Crystal	Space group	Functional	Result
SeTe$_3$Zn$_4$	Pmm2, no. 25	Stillinger-Weber (force field)	unit cell volume 215.4 Å³; number of formula units Z 1
AuCs$_4$	Cmmm, no. 65	r2SCAN+rVV10	cell volume (Z = 2) 811.3 Å³; volume per atom 81.13 Å³
K2Te5	C2/m	PET-OMAD-S (machine-learned potential)	volume of the conventional unit cell (Z = 2) 499.9 Å³
AcOBr	P4/nmm	PBEsol	conventional cell volume (Z = 2) 135.0 Å³; volume per atom 22.50 Å³
trirubidium hydrogen diselenate	C2/m, no. 12	r2SCAN	unit cell volume 478.2 Å³; number of formula units Z 2
Au2AgSn	P-6m2	PET-OMat-S (machine-learned potential)	cell volume 89.89 Å³; number of formula units Z 1; volume per atom 22.47 Å³
CaCdLa	I4mm, no. 107	vdW-DF-cx	conventional cell volume 185.2 Å³; number of atoms in the cell 6
Cr$_2$O$_7$Sc$_2$	C2/m, no. 12	r2SCAN+U	cell volume V (22 atoms) 275.2 Å³
Pt7Al	Fm-3m	HISS	unit cell volume 473.9 Å³; number of atoms in the cell 32
Na3OI	Pm-3m	r2SCAN	volume of the unit cell (5 atoms) 101.6 Å³; volume per atom 20.33 Å³
Al$_2$Ca$_3$Tl$_4$	C2/m, no. 12	r2SCAN+rVV10	unit-cell volume 466.4 Å³; number of formula units Z 2; volume per atom 25.91 Å³
In$_2$Mg$_2$SSe$_4$	P$\bar{3}$m1, no. 164	r2SCAN	cell volume 229.8 Å³; number of formula units Z 1; volume per atom 25.53 Å³